Simulation summary

crystal & symmetry & case & functional & remark & result & measured \\
\hline
rhombohedral NaYS$_{2}$(10$\bar{1}$4)/tetragonal AlInP$_{2}$(001) [zincblende (100)] interface & - & - & r2SCAN+rVV10 with HSE06 band edges & - & ΔE$_{v}$ (NaYS$_{2}$ relative to AlInP$_{2}$) -1.33 eV; ΔE$_{c}$ (NaYS$_{2}$ relative to AlInP$_{2}$) -0.34 eV & - \\
YSc$_{2}$In$_{3}$ & P4/mmm & - & DFT (r2SCAN) & - & Y-site V$_{zz}$ -0.57 ×10²¹ V/m²; (V$_{xx}$ − V$_{yy}$)/V$_{zz}$ at the Y site 0.00; Sc-site V$_{zz}$ 0.02 ×10²¹ V/m² & - \\
Na2MgZr2Se6 & C2/m & - & r2SCAN+SOC & - & energy separation of the spin-split valence bands 0.00 meV; spin-splitting coefficient α$_{VB}$ 0.00 eV Å; spin-splitting energy ΔE (CB) 0.00 meV; spin-splitting coefficient α for conduction electrons 0.00 eV Å & - \\
VCrIrPt & Pmmm & - & DFT (r2SCAN) & - & shear modulus G 134 GPa; Young's modulus E 336 GPa; Poisson's ratio σ 0.25; D$_{calc}$ 14.6 g/cm^3; bulk modulus under hydrostatic loading 226 GPa; elastic anisotropy index Aᵁ 0.61 & - \\
Cu5Sb2 & Ibam & - & DFT (r2SCAN) & - & Sb-site V$_{zz}$ -2.69 ×10²¹ V/m²; (V$_{xx}$ − V$_{yy}$)/V$_{zz}$ at the Sb site 0.80; absolute value of the nuclear quadrupole coupling constant of antimony 35.3 MHz; frequency of the uppermost Sb NQR line 9.65 MHz & - \\
BaAg$_{2}$SnSe$_{2}$S$_{2}$ & C2 & - & r2SCAN+rVV10 & - & K$_{0}$ 40 GPa & - \\
CaGaAs & Pnma & - & DFT (r2SCAN) & - & DOS at the Fermi level 0.075 per eV per atom & - \\
Y$_{4}$ZrN$_{5}$ & I4/m & - & DFT (r2SCAN) & - & colour parameter L* 46; a* (CIELAB colour) -7; CIE b* -19; C*$_{ab}$ 20 & - \\
CaMg$_{4}$Ir & Pmma & - & DFT (r2SCAN) & - & reflectivity at 450 nm 52 %; reflectivity at 550 nm 58 %; reflectivity at 633 nm 66 %; reflectivity at 650 nm 67 % & - \\
In4NAs2P & P3m1 & - & revTPSS & doubtful: it includes the strain energy of another functional's geometry & formation enthalpy 0.05 eV per atom & - \\
C$_{11}$H$_{10}$ClNO$_{2}$S & P$\bar{1}$ & - & r2SCAN+rVV10 & - & Pugh's ratio B/G 2.22; compressional wave velocity 3.47 km/s; transverse speed of sound 1.84 km/s; average sound velocity 2.06 km/s; T$_{Debye}$ 278 K; minimum phonon thermal conductivity 0.82 W m⁻¹ K⁻¹ & - \\
Co3Rh & Pm-3m & - & DFT (r2SCAN) & - & unscreened Drude plasma frequency ħω_p 6.95 eV; localized surface plasmon resonance quality factor −ε$_{1}$/ε$_{2}$ at 633 nm 0.26; solar absorptance α$_{s}$ (opaque) 31 %; luminous transmittance T$_{lum}$ for a 10 nm thin film 16 %; interband ε$_{2}$ averaged over 800–2500 nm 36 & - \\
TaMoS$_{2}$Te$_{2}$ & Pm & 2D sheet, 1 ML & r2SCAN+rVV10 & - & energy of cleavage 0.45 J m⁻² & - \\
KCuGaF$_{6}$ & P2$_{1}$/c & temp. 300 K & DFT (r2SCAN) & - & a-axis lattice thermal conductivity 1.3 W m⁻¹ K⁻¹; lattice thermal conductivity along [010] 1.0 W m⁻¹ K⁻¹; lattice thermal conductivity κ$_{l}$ in the c direction 1.0 W m⁻¹ K⁻¹ & - \\
Zr$_{3}$Mn$_{8}$In & P3m1 & - & DFT (r2SCAN) & - & n(Zr 4d) per atom summed over filled states 3.3; occupied Zr 4d band centre relative to E$_{F}$ -1.77 eV; n(Mn 3d) per atom summed over filled states 5.6; occupied Mn 3d band centre relative to E$_{F}$ -2.90 eV; n(In 5s) per atom summed over filled states 1.3; occupied In 5s band centre relative to E$_{F}$ -6.32 eV & - \\
C$_{18}$H$_{26}$MgN$_{8}$O$_{10}$S$_{2}$ & P$\bar{1}$ & - & r2SCAN+rVV10 & - & computed band gap 3.60 eV & - \\
double perovskite Ba$_{2}$ZnMoO$_{6}$ & - & temperature: 900, bands: hse06, carriers: electrons, doping: 19 & strained cells' levels (r2SCAN, without spin-orbit coupling) & - & electron deformation potential 0.6 eV & - \\
ordered Hf$_{0.5}$Zr$_{0.5}$Al & Amm2 & - & DFT (r2SCAN) & - & average volume per atom 19.2 Å³ per atom & - \\
InRuO$_{4}$ & P2$_{1}$/c & In vacancy ($\mathrm{V_{In}}$) diffusion, ion charge: 3, path: the easiest & r2SCAN on a learned potential's paths & - & migration energy 1.82 eV & - \\
HfZrVS6 & P3m1 & - & r2SCAN+rVV10 & - & highest spin moment of any atom 1.333 μ_B & - \\
Al$_{3}$BC & P6$_{3}$/mmc & - & DFT (r2SCAN) & - & max. polar LO freq. 831 cm⁻¹ & - \\
amorphous Nb2O5 & - & O vacancy & hybrid DFT (HSE06) & this method missed its lab check; a learned potential made the glass & site-to-site standard deviation of the vertical transition level (+1 → +2) relative to the valence band maximum 0.37 eV & - \\
CaNiPt & Imma & - & DFT (r2SCAN) & - & absolute value of the nuclear quadrupole coupling constant of nickel 6.25 MHz; frequency of the uppermost Ni NQR line 3.31 MHz & - \\
K2MgBr4 & Pbam & - & r2SCAN+rVV10 & - & formation enthalpy -1.85 eV per atom & - \\
Ti2Rh5GaB2 & P4/mbm & - & DFT (r2SCAN) & - & mean atoms-in-molecules (AIM) basin volume for Ti 9.8 Å3; mean atoms-in-molecules (AIM) basin volume for Rh 16.1 Å3; mean atoms-in-molecules (AIM) basin volume for Ga 11.4 Å3; mean atoms-in-molecules (AIM) basin volume for B 7.1 Å3 & - \\
melt-quenched amorphous indium-gallium-zinc-oxygen (14.3 at.% In, 14.3 at.% Ga, 14.3 at.% Zn and 57.1 at.% O) & - & point defect B(i), average over sites, Fermi level at the valence band maximum, chemical potential of B set to α-rhombohedral boron & DFT (r2SCAN) & the same calculation in HSE06 failed its lab check; a learned potential made the glass & formation energy of the +3 charge state -6.48 eV & - \\
Pd3Pt3Sn2 & Pmmm & - & DFT (r2SCAN) & - & absorption cross section per unit volume of a small sphere in water from 400 to 700 nm 11 μm²/μm³; absorption cross section per unit volume of a small sphere in water from 700 to 1350 nm 2.2 μm²/μm³ & - \\
ZrTi$_{6}$Sn$_{6}$ & P6/mmm & - & DFT (r2SCAN) & - & Ti-site μ$_{spin}$ magnitude (incl. SOC) 0.73 μ_B & - \\
cubic perovskite BaZrO$_{3}$ & - & P4/mbm before relaxation & DFT-PBEsol & - & ε(0) 72.8 & static permittivity 43 (perovskite, 298 K) \\
Ti4C3O & Cmmm & - & DFT (r2SCAN) & - & superconducting energy gap 0.069 meV; London length λ$_{L}$ 47 nm; coherence length 1200 nm; renormalized Sommerfeld coefficient γ$_{0}$(1 + λ$_{ep}$) 7.7 mJ/(K² mol of formula units); Fermi-level density of states g(E$_{F}$) summed over spin 0.30 per eV per atom; plasma frequency 4.9 eV & - \\
Pd2IrTe6 & P-31m & 193Ir Mössbauer spectrum & r2SCAN+rVV10 & - & chemical isomer shift of Ir relative to iridium metal -0.64 mm/s & - \\
ordered Mn$_{3}$Ga$_{0.5}$Al$_{0.5}$ & P4/mmm & - & DFT (r2SCAN) & - & shear modulus G 55.5 GPa; Young's modulus E 136 GPa; Poisson's ratio σ 0.23; D$_{calc}$ 6.24 g/cm^3; bulk modulus under hydrostatic loading 82.6 GPa; elastic anisotropy index Aᵁ 3.0 & - \\